{"formula": "Rh₂SrSb₂", "sg": "I4/mmm", "xc": "r²SCAN", "energy above the hull (EAH) [meV per atom]": 43, "E_coh [eV atom⁻¹]": 4.29, "DOS(EF) [per eV per atom]": 0.64, "bare Sommerfeld coefficient [mJ/(mol K²)]": 7.50, "density [g cm⁻³]": 7.80, "SOC-corrected formation energy [eV atom⁻¹]": -0.737}
{"formula": "Zn₅Mg₁₂Ca", "sg": "Immm", "xc": "r²SCAN", "energy above the hull (EAH) [meV per atom]": 78, "E_coh [eV atom⁻¹]": 1.69, "DOS(EF) [per eV per atom]": 0.39, "bare Sommerfeld coefficient [mJ/(mol K²)]": 16.7, "density [g cm⁻³]": 2.86}
{"formula": "NbSr₃LiO₆", "sg": "R3̄c", "xc": "r²SCAN", "isochoric molar heat capacity at 50 K [J/(mol K)]": 48, "isochoric molar heat capacity at 100 K [J/(mol K)]": 118, "isochoric molar heat capacity at 200 K [J/(mol K)]": 195, "isochoric molar heat capacity at 298 K [J/(mol K)]": 229, "isochoric molar heat capacity at 600 K [J/(mol K)]": 261, "isochoric molar heat capacity at 1000 K [J/(mol K)]": 270}
{"formula": "Co₄Rh", "sg": "R3̄m", "xc": "PBEsol+DMFT", "Sommerfeld parameter γ [mJ/(mol K²)]": 58.70}